First-principles data

At the PET-MAD-S 1.6 (machine-learned potential) level, SnGeSi6 in Amm2 shows a unit cell volume of 354.3 Å³ and a number of formula units Z of 2.

At the DFT-LDA level, Re3S3Se2Te in #156 (remark: doubtful) shows a unit cell volume of 166.7 Å³, a number of formula units Z of 1 and a volume per atom of 18.52 Å³.

At the DFT (PBEsol) level, GaAl2P3 (gallium aluminum phosphide) in #44 shows a unit cell volume of 244.2 Å³, a number of formula units Z of 2 and a volume per atom of 20.35 Å³.

At the DFT-LDA level, the V-Fe-Co compound V3Fe3Co2 in #115 shows a unit cell volume (Z = 1) of 87.47 Å³ and a volume per atom of 10.93 Å³.

At the r2SCAN+rVV10 level, ThBiAs (thorium bismuth arsenide) in #129 shows a unit cell volume of 167.0 Å³, a number of atoms in the cell of 6 and a volume per atom of 27.83 Å³.

According to HSE06 hybrid DFT, the Au-Ni-Sn compound Au2Ni3Sn2 in #166 has a unit cell volume (hexagonal axes, 21 atoms) of 327.8 Å³.

According to PET-MAD-S 1.6 (machine-learned potential), CuAl in R-3m has a unit cell volume (hexagonal axes, 6 atoms) of 80.22 Å³ and a volume per atom of 13.37 Å³.

According to DFT (PBEsol), B1 lead sulfide has a unit cell volume (8 atoms) of 205.1 Å³ and a volume per atom of 25.64 Å³.

At the r2SCAN-L level, ZnCd4Se5 (zinc cadmium selenide) in #82 shows a unit cell volume of 557.7 Å³, a number of formula units Z of 2 and a volume per atom of 27.88 Å³.

At the r2SCAN meta-GGA level, Dy2Al3Si2 (dysprosium aluminum silicide) in #12 shows a unit cell volume (Z = 2) of 264.0 Å³.

According to DFT (PBEsol), Y2SiSe in #166 has a unit cell volume (hexagonal axes, Z = 3) of 284.9 Å³ and a volume per atom of 23.74 Å³.

According to HSE06+D3, BaIn2SiSe2S4 in P31 has a unit cell volume (30 atoms) of 751.5 Å³.